{"compound": "rhombohedral BaSiF6 (barium hexafluorosilicate)", "space_group": "R-3m", "method": "r2SCAN shifted to the HSE06 gap", "refractive index at 589 nm (across c)": 1.46, "refractive index at 589 nm (along c)": 1.45}
{"compound": "monoclinic VPbCsO4", "space_group": "P2_1/m", "method": "r2SCAN shifted to the HSE06 gap", "refractive index at 589 nm (at 33° from c)": 1.91, "refractive index at 589 nm (along b)": 1.93, "refractive index at 589 nm (at 16° from a)": 1.99}
{"compound": "triclinic VInK2Cl6", "space_group": "P-1", "method": "r2SCAN+U+rVV10 shifted to the HSE06 gap", "refractive index at 589 nm (at 10° from a)": 1.56, "refractive index at 589 nm (at 33° from c)": 2.08, "refractive index at 589 nm (nearly perpendicular to the ac plane)": 2.31}
{"compound": "triclinic C17H13BrN4O2", "space_group": "P-1", "method": "r2SCAN+rVV10 shifted to the HSE06 gap", "refractive index at 589 nm (at 42° from b)": 1.61, "refractive index at 589 nm (at 48° from a)": 1.96, "refractive index at 589 nm (at 35° from c)": 2.32}
{"compound": "rhombohedral Y6Sr7F31", "space_group": "R3", "method": "r2SCAN shifted to the HSE06 gap", "refractive index at 589 nm (across c)": 1.85, "refractive index at 589 nm (along c)": 1.61}
{"compound": "rhombohedral NbHPo2", "space_group": "R3m", "method": "r2SCAN shifted to the HSE06 gap with spin–orbit coupling", "refractive index at 589 nm (across c)": 5.97, "refractive index at 589 nm (along c)": 4.12}
{"compound": "brizziite (sodium antimonate)", "method": "r2SCAN shifted to the HSE06 gap", "refractive index at 589 nm (across c)": 1.80, "refractive index at 589 nm (along c)": 1.74, "measured": "refractive index = 1.84 (brizziite, at 589 nm, in the basal plane), refractive index = 1.631 (brizziite, at 589 nm, along c)"}
{"compound": "BaRhAsO6", "space_group": "P312", "method": "r2SCAN shifted to the HSE06 gap", "refractive index at 589 nm (across c)": 2.38, "refractive index at 589 nm (along c)": 2.32}